First-principles data

formula, symmetry, method, remark, formation energy [eV/atom], measured
Os2Sn3, Pbcn, r²SCAN, -, 0.20, -
MgZnSn₂Sb₄, "I4̄, tetragonal", SG4, -, -0.01, -
A15 Mo₃Al, -, PBEsol, -, -0.25, -
Rh₂Cd₃In, "Fmmm, orthorhombic", HSE06, -, -0.36, -
Sc3Co2Ag, P4/mmm, r²SCAN, -, -0.32, -
CaAg₂GeSi, "I4mm, tetragonal", MACE-MPA-0 (machine-learned potential), -, -0.30, -
Ta4Co3Ru5Al4, P-43m, PBEsol, -, -0.57, -
HfTiPtS₆, "Cm, monoclinic", r²SCAN+rVV10, -, -1.28, -
Hg₄Sn₃, "R3̄m, rhombohedral", r²SCAN, -, 0.12, -
Cs₂TcF₆, "P3̄m1, trigonal", r²SCAN, -, -2.89, -
CaLaRuCu, "Amm2, orthorhombic", r²SCAN, -, -0.12, -
SnPbTi2O6, I4mm, r²SCAN, -, -2.54, -
szomolnokite (FeSO4·H2O), C2/c, PBE+U, -, -1.58, "formation enthalpy = -1243.7 kJ/mol for FeSO4(H2O), or -1.4322 eV/atom (298 K)"
TiNi₁₂Si₃, "P4/mmm, tetragonal", r²SCAN, -, -0.44, -
GaBiS, "C2/m, monoclinic", r²SCAN+rVV10, doubtful: it includes the strain energy of another functional's geometry, -0.44, -
In2Al2GaP4As, Imm2, r²SCAN, -, -0.53, -